{"formula": "C54 TiSi₂", "xc": "DFT (PBEsol)", "unit-cell volume (Z = 8) [Å³]": 331.1}
{"formula": "Cu₂TiO₄", "sg": "No. 2", "xc": "DFT (r2SCAN)", "volume of the unit cell [Å³]": 603.1, "number of atoms in the cell": 56}
{"formula": "Tl2O3", "sg": "Ia-3", "xc": "BEEF-vdW", "unit cell volume (Z = 16) [Å³]": 1273}
{"formula": "B11 TiAg", "sg": "P4/nmm", "xc": "PW91", "unit cell volume [Å³]": 69.49, "number of formula units Z": 2, "volume per atom [Å³]": 17.37}